When Au1 Cu1 Na4 P2 in #12 is calculated with r2SCAN, the field gradient Vzz (Na) is -0.62 ×10²¹ V/m², the field gradient's asymmetry (Na) is 0.42, the quadrupole coupling size (Na) is 1.56 MHz, the highest NQR line (Na) is 0.805 MHz, the field gradient Vzz (Cu) is -8.85 ×10²¹ V/m² and the field gradient's asymmetry (Cu) is 0.41.

When Ba1 O4 Si1 Sr1 in #11 is calculated with r2SCAN, the bulk modulus is 58 GPa.

When In1 S4 Zr2 in #10 is calculated with r2SCAN+rVV10, the absorption of a small sphere in water (400 to 700 nm) is 11 μm²/μm³ and the absorption of a small sphere in water (700 to 1350 nm) is 8.4 μm²/μm³.

When P2 Pr1 Ru2 in #139 is calculated with r2SCAN, the volume is 17.3 Å³/atom.

We ran r2SCAN+rVV10 shifted to the HSE06 gap on As1 Ca1 N1 Sr2 in #123 and found that its refractive index at 589 nm (across c) is 3.25 and its refractive index at 589 nm (along c) is 3.15.

When Ni3 O6 Pt1 in #146 is calculated with PBEsol+SOC (remark: not the ground state), the net moment is 0.38 μB/atom.

We ran r2SCAN on Ag2 Ca1 Mg2 Sn2 in #166 and found that its resistivity times mean free path along worst axis is 32.3 ×10⁻¹⁶ Ω m².

We ran HSE06 + spin-orbit coupling on BaCu2P4 in Fddd and found that its undoped Seebeck coefficient (300 K) is -1 μV/K, its undoped Seebeck coefficient (600 K) is -2 μV/K and its undoped Seebeck coefficient (900 K) is -3 μV/K.

When Pd1 S2 Ta1 in #187 (using the VPdS₂ cell parameters) is calculated with AM05, the density of states within about 0.2 eV of the Fermi level is 0.401 states/eV per atom and the mean Fermi velocity is 4.297 10⁵ m/s.

We ran r2SCAN+rVV10 on Br1 Sc1 Se1 in #59 and found that its hole density of states mass is 1.2 m_e, its effective density of valence states at 300 K is 3.4e+19 per cm³ and its distance to the next valence band is 0.18 eV.

When I-42d CuAlS2(110) on Fd-3m Lu2Sn2O7(110) is calculated with r2SCAN+rVV10 with HSE06 band edges, the valence offset (film less substrate) is 2.50 eV and the conduction offset (film less substrate) is 1.18 eV.

We ran r2SCAN on P3 S2 Sb1 Y6 in #12 and found that its volume is 23.5 Å³/atom.

We ran r2SCAN on Am1 C1 Cl1 N2 in #11 and found that its mean Bader basin volume (Am) is 18.2 Å³, its mean Bader basin volume (C) is 5.4 Å³, its mean Bader basin volume (N) is 14.0 Å³ and its mean Bader basin volume (Cl) is 23.7 Å³.

We ran r2SCAN on Hf5 S1 Sn3 in #193 and found that its electrons per atom (filled shells, Hf 5d) is 3.2, its band centre from the Fermi level (filled shells, Hf 5d) is -2.59 eV, its electrons per atom (filled shells, Sn 5s) is 1.2, its band centre from the Fermi level (filled shells, Sn 5s) is -8.45 eV, its electrons per atom (filled shells, Sn 5p) is 3.0 and its band centre from the Fermi level (filled shells, Sn 5p) is -3.30 eV.

When a (010) film of ScAu5 (about 8 Å thick, with Pt for the outermost Au) is calculated with r2SCAN, the density of states within about 0.2 eV of the Fermi level is 0.344 states/eV per atom.

We ran HSE06 + spin-orbit coupling on p-type carriers in S3 Sb3 Se1 in #2 and found that its Seebeck coefficient at 300 K (doping 1e+18 per cm³) is -1 μV/K, its Seebeck coefficient at 300 K (doping 1e+19 per cm³) is -1 μV/K, its Seebeck coefficient at 300 K (doping 1e+20 per cm³) is -1 μV/K and its Seebeck coefficient at 300 K (doping 1e+21 per cm³) is -4 μV/K.

When Mn1 Nb2 Ta1 in #71 is calculated with MACE-MPA-0 (machine-learned potential), the lowest optical phonon at the zone centre (negative if imaginary) is 124.5 cm⁻¹.

When RuBiAs in P21/c is calculated with r2SCAN, the states at the Fermi level per eV per atom of its element (Ru 4d) is 0.68, the states at the Fermi level per eV per atom of its element (Bi 6s) is 0.013, the states at the Fermi level per eV per atom of its element (Bi 6p) is 0.42, the states at the Fermi level per eV per atom of its element (As 4s) is 0.024 and the states at the Fermi level per eV per atom of its element (As 4p) is 0.28.

When F3 In1 Ni1 in #221 is calculated with r2SCAN, the mean electron mass is 1.16 m_e.

We ran r2SCAN on a Se_Sb center in a sheet of Ge1 Sb1 Te3 (1/8 substitution) and found that its density of states within about 0.4 eV of the Fermi level is 0.431 states/eV per atom.

When iridium-193 Mössbauer spectra of Fe1 Ir3 in #47 is calculated with r2SCAN, the mean isomer shift against Ir metal is 0.31 mm/s.

When Ca3 La1 Te8 Y3 in #166 is calculated with r2SCAN+SOC, the density of states within about 0.4 eV of the Fermi level is 0.329 states/eV per atom.

When Fe2 Pt3 in #43 is calculated with r2SCAN, the states at Fermi level with spin-orbit coupling is 0.66 per eV per atom and the cohesive energy with spin-orbit coupling is 5.15 eV/atom.

When Mn4RhS8 in C2/m is calculated with r2SCAN, the free path beyond which half of the heat is carried at 300 K by the Boltzmann equation in r2SCAN is 39.3 nm and the share of the heat-carrying phonons' scattering that is by four-phonon collisions at 300 K by the Boltzmann equation in r2SCAN is 4.4 %.